Calculated properties

We ran DFT-r2SCAN on LaMgPd4Al2 (R-3m) and found that its energy above hull (E_hull) is 31 meV/atom, its crystal binding energy relative to isolated atoms is 4.49 eV per atom, its N(EF) is 0.44 per eV per atom, its band value of the electronic specific heat coefficient is 8.40 mJ/(mol K²) and its density ρ is 7.45 g cm⁻³.
We ran DFT-r2SCAN on LaMg3Rh4 (P4/mmm) and found that its energy above hull (E_hull) is 52 meV/atom, its crystal binding energy relative to isolated atoms is 4.35 eV per atom, its N(EF) is 0.55 per eV per atom, its band value of the electronic specific heat coefficient is 10.40 mJ/(mol K²) and its density ρ is 7.76 g cm⁻³.
We ran DFT-r2SCAN on La2PtZn5 (Cmcm, #63) and found that its energy above hull (E_hull) is 31 meV/atom, its crystal binding energy relative to isolated atoms is 3.18 eV per atom, its N(EF) is 0.55 per eV per atom, its band value of the electronic specific heat coefficient is 10.40 mJ/(mol K²), its density ρ is 8.21 g cm⁻³ and its SOC-corrected formation energy is -0.560 eV per atom.
We ran DFT-r2SCAN on Sc3NiAu2Zn3 (P-62m, #189) and found that its energy above hull (E_hull) is 5 meV/atom, its crystal binding energy relative to isolated atoms is 3.71 eV per atom, its N(EF) is 0.69 per eV per atom, its band value of the electronic specific heat coefficient is 14.58 mJ/(mol K²), its density ρ is 8.39 g cm⁻³ and its SOC-corrected formation energy is -0.626 eV per atom.